Calculated properties

formula  symmetry  case  functional  result
Sr2TiMoO6  C2/m  -  r²SCAN+U shifted to the HSE06 gap  computed absorption onset relative to the band gap 0.48 eV; direct optical absorption onset E_onset at 10 μm⁻¹ 2.53 eV; linear absorption coefficient (direct transitions, 589 nm) 1.2 per μm; theoretical maximum power conversion efficiency of a 0.5 μm thick solar cell from direct absorption 9.5 %
rhombohedral TaAgO₃  R3c, no. 161  holes  HSE06+SOC  maximum power factor divided by relaxation time at room temperature 28 ×10¹⁰ W/(m K² s); maximum power factor divided by relaxation time at 600 K 34 ×10¹⁰ W/(m K² s); maximum power factor divided by relaxation time at 900 K 33 ×10¹⁰ W/(m K² s)
KRbSiO₃  Ama2, no. 40  -  r2SCAN  total magnetic moment per atom 0.00 Bohr magnetons per atom
SnGaICl₄  C2/m, no. 12  -  r²SCAN+rVV10  E_vac − E_CBM (monolayer) 3.42 eV; overall nucleus-to-nucleus thickness of the 2D sheet 3.99 Å; repeat distance per layer in the bulk 5.68 Å; nearest atom-pair distance across the interlayer gap 3.33 Å